DFT results

[PET-OMAD-S (machine-learned potential)] rock-salt AgBr in Fm-3m, at 4 GPa: aggregate compressional wave velocity VP = 3.460 km s⁻¹, isotropic aggregate VS = 1.164 km s⁻¹, Debye temperature ΘD from the average sound velocity = 142.0 K; vs experiment: AgBr (Fm-3m) at ambient pressure: longitudinal speed of sound 2.9 km/s, Debye temperature 150 K
[PBEsol] half-Heusler ScNiSb in No. 216: aggregate compressional wave velocity VP = 5.579 km s⁻¹, isotropic aggregate VS = 3.268 km s⁻¹, Debye temperature ΘD from the average sound velocity = 409.2 K
[PET-OMat-S (machine-learned potential)] CuZnP in F-43m: aggregate compressional wave velocity VP = 5.029 km s⁻¹, isotropic aggregate VS = 2.737 km s⁻¹, Debye temperature ΘD from the average sound velocity = 366.8 K
[vdW-DF2] cubic Sn₃PbSe₄ (tin lead selenide) in No. 221: aggregate compressional wave velocity VP = 3.571 km s⁻¹, isotropic aggregate VS = 2.063 km s⁻¹, Debye temperature ΘD from the average sound velocity = 213.6 K
[PBEsol] orthorhombic Al₃P₂As in No. 44: aggregate compressional wave velocity VP = 7.026 km s⁻¹, isotropic aggregate VS = 3.923 km s⁻¹, Debye temperature ΘD from the average sound velocity = 469.4 K
[PBEsol] wurtzite AlN in P63mc, -1.5% uniaxial strain along [11-20]: aggregate compressional wave velocity VP = 10.60 km s⁻¹, isotropic aggregate VS = 6.049 km s⁻¹, Debye temperature ΘD from the average sound velocity = 916.9 K; vs experiment: unstrained AlN (P63mc): longitudinal speed of sound 10400 m/s (single crystal, thickness extensional mode); unstrained AlN (wurtzite, P63mc): transverse speed of sound 6333 m/s, Debye temperature 950 K (0 K, calorimetric)
[PBEsol] rock-salt SrTe in Fm-3m, +1.2% biaxial strain in the (111) plane: aggregate compressional wave velocity VP = 3.566 km s⁻¹, isotropic aggregate VS = 2.087 km s⁻¹, Debye temperature ΘD from the average sound velocity = 207.7 K
[PET-OMAD-S (machine-learned potential)] cubic HfPdSi (hafnium palladium silicide) in No. 216: aggregate compressional wave velocity VP = 5.001 km s⁻¹, isotropic aggregate VS = 2.363 km s⁻¹, Debye temperature ΘD from the average sound velocity = 302.1 K
[PET-OMAD-S (machine-learned potential)] MgO (magnesium oxide): aggregate compressional wave velocity VP = 9.657 km s⁻¹, isotropic aggregate VS = 5.963 km s⁻¹, Debye temperature ΘD from the average sound velocity = 928.4 K; vs experiment: longitudinal speed of sound 9.7 km/s (rock salt, polycrystal), transverse speed of sound 5.9974 km/s, Debye temperature 945 K (300 K, from elastic constants)
[PBEsol] monoclinic Mg₃CdTe₄ (magnesium cadmium telluride) in No. 8: aggregate compressional wave velocity VP = 3.512 km s⁻¹, isotropic aggregate VS = 1.643 km s⁻¹, Debye temperature ΘD from the average sound velocity = 170.7 K
[PET-OMat-S (machine-learned potential)] cubic Hf₄Pt₇Ge₆ (hafnium platinum germanide) in No. 229: aggregate compressional wave velocity VP = 3.526 km s⁻¹, isotropic aggregate VS = 1.011 km s⁻¹, Debye temperature ΘD from the average sound velocity = 133.4 K
[PBEsol] cubic Ga₄SbAs₃ in No. 215: aggregate compressional wave velocity VP = 4.640 km s⁻¹, isotropic aggregate VS = 2.689 km s⁻¹, Debye temperature ΘD from the average sound velocity = 307.5 K
[LDA] zincblende ZnS: aggregate compressional wave velocity VP = 5.586 km s⁻¹, isotropic aggregate VS = 2.912 km s⁻¹, Debye temperature ΘD from the average sound velocity = 365.6 K; vs experiment: longitudinal speed of sound 5.38 km/s (sphalerite), transverse speed of sound 2.56 km/s (sphalerite, mean value for mineral), Debye temperature 352 K (sphalerite, 77 K)
[MACE-MPA-0 (machine-learned potential)] B2 CoGa in No. 221, at the lattice parameters of CoAl: aggregate compressional wave velocity VP = 6.015 km s⁻¹, isotropic aggregate VS = 3.112 km s⁻¹, Debye temperature ΘD from the average sound velocity = 458.4 K
[PBEsol] rhombohedral CaCdC₂O₆ in No. 148: aggregate compressional wave velocity VP = 5.922 km s⁻¹, isotropic aggregate VS = 2.931 km s⁻¹, Debye temperature ΘD from the average sound velocity = 430.1 K
[PBEsol] zinc-blende GaAs in F-43m, -3% biaxial strain in the (001) plane: aggregate compressional wave velocity VP = 5.039 km s⁻¹, isotropic aggregate VS = 2.815 km s⁻¹, Debye temperature ΘD from the average sound velocity = 333.3 K; vs experiment: unstrained GaAs (F-43m): longitudinal speed of sound 5.24 km/s, transverse speed of sound 3.35 km/s (300 K), Debye temperature 360 K (effective value at 300 K)
[PBE] rock-salt CaO in Fm-3m: aggregate compressional wave velocity VP = 7.876 km s⁻¹, isotropic aggregate VS = 4.743 km s⁻¹, Debye temperature ΘD from the average sound velocity = 646.4 K; vs experiment: longitudinal speed of sound 8.155 km/s (rock salt, 298 K, Hill average of single-crystal constants, ultrasonic pulse), transverse speed of sound 4.92 km/s (rock salt, 298 K, Hill average of single-crystal constants, ultrasonic pulse), Debye temperature 670 K (298 K, from elastic constants)
[PBEsol] rhombohedral Sc₂TiB₆ (scandium titanium boride) in No. 166: aggregate compressional wave velocity VP = 11.39 km s⁻¹, isotropic aggregate VS = 7.494 km s⁻¹, Debye temperature ΘD from the average sound velocity = 1160 K
[PBEsol] zinc-blende AlAs in F-43m: aggregate compressional wave velocity VP = 5.817 km s⁻¹, isotropic aggregate VS = 3.267 km s⁻¹, Debye temperature ΘD from the average sound velocity = 381.1 K; vs experiment: longitudinal speed of sound 5.7 km/s (approximate, derived from GaAs/AlAs superlattice line frequencies with elastic model, along growth axis, Raman folded acoustic phonons), Debye temperature 416 K (single crystal)
[PET-OMAD-S (machine-learned potential)] FeSi-type RuSi in P213: aggregate compressional wave velocity VP = 6.240 km s⁻¹, isotropic aggregate VS = 3.301 km s⁻¹, Debye temperature ΘD from the average sound velocity = 468.6 K
[PBEsol] OsSe2 in Pa-3: aggregate compressional wave velocity VP = 5.519 km s⁻¹, isotropic aggregate VS = 3.235 km s⁻¹, Debye temperature ΘD from the average sound velocity = 411.3 K
[PBEsol] tetragonal TiSi₂C₃ in No. 119, +1% (001) biaxial strain: aggregate compressional wave velocity VP = 9.438 km s⁻¹, isotropic aggregate VS = 4.994 km s⁻¹, Debye temperature ΘD from the average sound velocity = 740.3 K
[PET-OMAD-S (machine-learned potential)] cubic Si₇Ge in No. 215: aggregate compressional wave velocity VP = 7.404 km s⁻¹, isotropic aggregate VS = 4.238 km s⁻¹, Debye temperature ΘD from the average sound velocity = 513.8 K
[PET-OMAD-S (machine-learned potential)] cubic intermetallic CaPb₃ in No. 221: aggregate compressional wave velocity VP = 2.524 km s⁻¹, isotropic aggregate VS = 1.261 km s⁻¹, Debye temperature ΘD from the average sound velocity = 137.5 K